First-principles data

When CaPt2InGe in P4/nmm is calculated with DFT-r2SCAN, the states at the Fermi level per eV per atom of its element (Ca 3d) is 0.38, the states at the Fermi level per eV per atom of its element (Pt 5d) is 0.36, the states at the Fermi level per eV per atom of its element (In 5s) is 0.063, the states at the Fermi level per eV per atom of its element (In 5p) is 0.54, the states at the Fermi level per eV per atom of its element (Ge 4s) is 0.045 and the states at the Fermi level per eV per atom of its element (Ge 4p) is 0.46. When Hf3TiV8 in #8 is calculated with DFT-r2SCAN, the states at the Fermi level per eV per atom of its element (Hf 5d) is 1.39, the states at the Fermi level per eV per atom of its element (Ti 3d) is 1.37 and the states at the Fermi level per eV per atom of its element (V 3d) is 1.17. When Ba2RhPdGe in #129 is calculated with DFT-r2SCAN, the states at the Fermi level per eV per atom of its element (Ba 5d) is 0.46, the states at the Fermi level per eV per atom of its element (Rh 4d) is 0.36, the states at the Fermi level per eV per atom of its element (Pd 4d) is 0.030, the states at the Fermi level per eV per atom of its element (Ge 4s) is 0.012 and the states at the Fermi level per eV per atom of its element (Ge 4p) is 0.24. When Zr3MnGa3Ge2 in P-62m is calculated with DFT-r2SCAN, the states at the Fermi level per eV per atom of its element (Zr 4d) is 0.55, the states at the Fermi level per eV per atom of its element (Mn 3d) is 0.76, the states at the Fermi level per eV per atom of its element (Ga 4s) is 0.018, the states at the Fermi level per eV per atom of its element (Ga 4p) is 0.11, the states at the Fermi level per eV per atom of its element (Ge 4s) is 0.012 and the states at the Fermi level per eV per atom of its element (Ge 4p) is 0.061. We ran DFT-r2SCAN on La2Ir12P7 in P-6 and found that its states at the Fermi level per eV per atom of its element (La 5d) is 0.34, its states at the Fermi level per eV per atom of its element (La 4f) is 0.058, its states at the Fermi level per eV per atom of its element (Ir 5d) is 0.67 and its states at the Fermi level per eV per atom of its element (P 3p) is 0.22. We ran DFT-r2SCAN on CaYPd2 in #123 and found that its states at the Fermi level per eV per atom of its element (Ca 3d) is 0.31, its states at the Fermi level per eV per atom of its element (Y 4d) is 0.75 and its states at the Fermi level per eV per atom of its element (Pd 4d) is 0.12. When SrAgGa in #187 is calculated with DFT-r2SCAN, the states at the Fermi level per eV per atom of its element (Sr 4d) is 0.42, the states at the Fermi level per eV per atom of its element (Ag 4d) is 0.062, the states at the Fermi level per eV per atom of its element (Ga 4s) is 0.037 and the states at the Fermi level per eV per atom of its element (Ga 4p) is 1.07. When CuTiS2 in R3m is calculated with DFT-r2SCAN, the states at the Fermi level per eV per atom of its element (Cu 3d) is 0.062, the states at the Fermi level per eV per atom of its element (Ti 3d) is 0.75 and the states at the Fermi level per eV per atom of its element (S 3p) is 0.059.